DFT results

r²SCAN predicts that La2MnCuAs2O2 (P-4m2) has a states at the Fermi level per eV per atom of its element (O 2p) of 0.022.